DFT results

ordered Sb2Se2.25S0.75 in No. 2, Sb 3d core level, reference: antimony, in space group 166 by r2SCAN → core-level-to-VBM binding energy difference 528.52 eV, XPS chemical shift 0.32 eV, initial-state core-level shift -0.30 eV, final-state part of the XPS binding energy shift 0.61 eV
CuGa3P2Se2 in No. 115, Cu 2p3/2 core level by HSE06 → core-level-to-VBM binding energy difference 929.62 eV
rhombohedral antimony telluride in No. 166, Sb 3d5/2 core level by HSE06 → core-level-to-VBM binding energy difference 526.16 eV
La3Au3Sb4 in No. 220, Sb 3d5/2 core level by HSE06 → core-level-to-VBM binding energy difference 524.52 eV
BaSiO3 in P212121, Ba 3d5/2 core level by HSE06 → core-level-to-VBM binding energy difference 773.30 eV
YPS4 (yttrium thiophosphate) in No. 142, Y 3d5/2 core level by HSE06 → core-level-to-VBM binding energy difference 155.53 eV
ordered Hg0.125Cd0.875Te in No. 216, Hg 4f7/2 core level by HSE06 → core-level-to-VBM binding energy difference 98.37 eV
ordered W0.75Mo0.25S2 in No. 187, S 2p core level, reference: 2H-TaS2, in space group 194 by r2SCAN → core-level-to-VBM binding energy difference 162.05 eV, XPS chemical shift 1.24 eV, initial-state core-level shift 0.91 eV, final-state part of the XPS binding energy shift 0.33 eV